First-principles data

Na$_6$Cu$_9$(PO$_4$)$_8$ (space group #2) | r2SCAN | net magnetic moment μ: 0.02 μ_B/atom
AlB$_5$P$_5$As (space group #6), uniaxially strained by +1% along [010] | PET-OMat-S (machine-learned potential) | elastic strain energy: 0.854 meV per atom | uniaxial tensile stress (negative in compression): 2.069 GPa
Hf$_2$V$_3$Ni (space group #166) | PBEsol+SOC | a-axis resistivity at room temperature: 56 μΩ cm | c-axis resistivity at room temperature: 110 μΩ cm
Cs4BiSbCl12 (space group I41/amd) | r²SCAN+rVV10 | hole eff. mass (ab plane): 3.2 m_0 | hole eff. mass (c direction): 1.4 m_0
SrAu$_3$In$_3$ (space group #59) | r2SCAN | superconducting gap Δ: 0.036 meV | London penetration depth λ$_L$: 49 nm | ξ: 3200 nm | Sommerfeld constant γ including the electron-phonon factor (1 + λ): 7.8 mJ/(K² mol of formula units) | electronic density of states N(E$_F$) for both spin directions: 0.33 per eV per atom | Drude plasma frequency: 4.8 eV
RhZn$_2$Ga (space group #194) | r2SCAN | Rh 4d partial density of states at the Fermi level per eV per Rh atom: 0.55 | Zn 3d partial density of states at the Fermi level per eV per Zn atom: 0.012 | Ga 4s partial density of states at the Fermi level per eV per Ga atom: 0.066 | Ga 4p partial density of states at the Fermi level per eV per Ga atom: 0.61
C$_{10}$H$_6$Cl$_4$CuF$_2$N$_2$ (space group #2) | r²SCAN+rVV10 | ΔH$_f$: -0.29 eV/atom
Ba2CaPt4Sb3 (space group P-4m2) | r²SCAN+rVV10 | Ca quadrupolar coupling constant C$_Q$ (absolute value): 3.48 MHz | highest ν$_{NQR}$(Ca): 0.745 MHz
WNi$_2$Rh$_3$ (space group #65) | r2SCAN | D(E$_F$) with spin-orbit interaction: 0.77 per eV per atom | atomization energy per atom with SOC: 5.53 eV/atom
Tl$_2$TaSI$_5$ (space group #107) | optB88-vdW | volume: 37.9 Å^3/atom
K$_2$NbBr$_4$F$_2$ (space group #12) | r²SCAN+rVV10 | ΔE$_{hull}$: 0.0 meV per atom | cohesive energy: 3.93 eV/atom | density: 3.65 g/cm³
LaYMg$_6$ (space group #187) | r2SCAN | density of states at the Fermi energy: 0.85 per eV per atom
NaAgPuBr$_5$ (space group #15) | r²SCAN+U | size of the spin moment per plutonium atom with spin-orbit interaction included: 4.65 μB | total m$_s$ (with SOC): 4.86 μB per formula unit
P-3m1 MgCl2(0001) on P21 Te2O5(001) | r²SCAN+rVV10 with HSE06 band edges | VBM of the film relative to the substrate: -0.735 eV | CBM of the film relative to the substrate: 2.93 eV
ordered WSe$_{0.5}$S$_{1.5}$ (space group #6) | r2SCAN | rms displacement of S along one axis at 0 K: 4.3 pm | rms displacement of S along one axis at room temperature: 7.3 pm | rms displacement of Se along one axis at 0 K: 3.6 pm | rms displacement of Se along one axis at room temperature: 7.2 pm | rms displacement of W along one axis at 0 K: 2.7 pm | rms displacement of W along one axis at room temperature: 6.3 pm
CaY2In2 (space group P4/mbm) | r2SCAN | volume: 29.4 Å^3/atom
C4H3ClN2 (space group P21/c) | ωB97X | calculated minimum direct energy gap: 9.747 eV
K2AcIrO6 (space group C2/m) | HSE06 | calculated E$_g$^dir: 0.97 eV
AgFeS$_2$ (space group #82) | HSE06 | unit-cell edge length a: 5.701 Å | c lattice constant: 10.55 Å | density: 4.415 g/cm³ | ⟨d$_{NN}$⟩: 2.342 Å; vs experiment: AgFeS2 (chalcopyrite, I-42d): density = 4.53 g/cm³
PbGd2F8 (space group C2/m) | r2SCAN | largest spin magnetic moment in an atom-centered sphere: 6.87 μB
Mg$_2$ZnWO$_6$ (space group #146) | HSE06 | calculated E$_g$: 4.56 eV
ordered Cd$_2$Sn$_{0.5}$Ge$_{0.5}$O$_4$ (space group #12), ε$_{biax}$ = +0.5% in the (010) plane | PBEsol (remark: without LO-TO splitting) | top zone-centre optical mode: 610 cm^-1
Cu$_2$ZnO$_4$ (space group #227) | r2SCAN | nearest-neighbour Zn–O distance: 1.95 Å | nearest-neighbour Cu–O distance: 1.98 Å
Cd$_3$Mg$_3$TeS$_3$Se$_2$ (space group #8) | GW (G0W0@r²SCAN) | calculated E$_g$: 2.64 eV
(110) Ta$_5$Ge$_3$ surface (space group #140), a half layer of Ge termination above 2 Ta | r2SCAN | vertical relaxation of surface germanium (negative towards the centre of the slab): -0.06 Å
Y$_3$MgPd$_2$ (space group #123) | r2SCAN (remark: metallic, and in good metals electrons carry most of the heat) | B/G: 2.67 | longitudinal acoustic velocity: 3.92 km/s | sound velocity v$_T$ (shear mode): 1.96 km/s | average elastic wave velocity v$_m$: 2.20 km/s | θ$_D$: 228 K | κ$_{ph}$,min: 0.53 W m⁻¹ K⁻¹
(100) TiMo$_8$ surface (space group #12), d$_{slab}$ = 18.0 Å | HSE06 | work function Φ: 3.97 eV
Rb$_3$W$_2$Cl$_9$ (space group #194) | r²SCAN+U+rVV10 | net magnetic moment μ: 0.00 μ_B/atom
PtAgB (space group R-3m), (10-11) surface, ending in Ag over B | r2SCAN | work function Φ: 4.88 eV
Hf8C5N3 (space group R-3m), (10-11) surface, ending in half a plane of Hf over C3N and, on the other side, ending in half a plane of Hf over C2N2 | r2SCAN | average surface energy: 3.63 J m⁻² | mean direction-averaged surface stress (tensile positive): 0.0 N/m
BaCuSeF (space group #129), $\mathrm{Vac_{Cu}}$ defect, in the growth regime where the defect forms most readily | r²SCAN with HSE06 band edges | formation energy for E$_F$ in the middle of the band gap: -0.80 eV
Rh3In (space group I4/mmm) | r2SCAN | elastic stiffness constant C$_{11}$: 294 GPa | elastic stiffness constant C$_{12}$: 173 GPa | elastic stiffness constant C$_{13}$: 175 GPa | elastic stiffness constant C$_{33}$: 304 GPa | elastic stiffness constant C$_{44}$: 115 GPa | elastic stiffness constant C$_{66}$: 99.1 GPa